PET-MAD-S 1.6 (machine-learned potential) gives CuMgAs in P63mc, hexagonal a unit cell volume (6 atoms) of 116.8 Å³.

MS1 predicts that Ti3VC2Ge2 in P3m1, trigonal has a volume of the conventional unit cell (8 atoms) of 102.9 Å³ and a volume per atom of 12.86 Å³.

HSE06+D3 predicts that N2O in Pnma has a cell volume (Z = 4) of 192.7 Å³.

r2SCAN meta-GGA predicts that Y2Sc4Ge3O2 in I4/mmm, tetragonal has a volume of the unit cell (22 atoms) of 414.7 Å³ and a volume per atom of 18.85 Å³.

r2SCAN meta-GGA gives LiCuGaSe3 in Cc, monoclinic a unit cell volume of 533.5 Å³, a number of formula units Z of 4 and a volume per atom of 22.23 Å³.

PBE+D3 gives face-centered cubic Ag a cell volume V (4 atoms) of 67.56 Å³ and a volume per atom of 16.89 Å³.

LAK predicts that LuPd3 in Pm-3m, cubic has a cell volume of 71.20 Å³ and a number of atoms in the cell of 4.

PET-OMAD-S (machine-learned potential) gives Ga2Al4AsSb5 in P3m1 a volume of the unit cell of 334.1 Å³ and a number of atoms in the cell of 12.

GFN1-xTB (tight binding) gives BeSe in P-3m1, trigonal a cell volume of 76.81 Å³ and a number of formula units Z of 2.

SevenNet-0 (machine-learned potential) gives CdMgGa4O8 in F-43m, cubic a cell volume V of 638.3 Å³ and a number of atoms in the cell of 56.

DFT (PBEsol) predicts that Na4C4P3N in Pmm2, orthorhombic has a volume of the unit cell of 231.8 Å³ and a number of atoms in the cell of 12.

DFT-LDA gives K2SeBr6 in Fm-3m, cubic a cell volume (36 atoms) of 1028 Å³.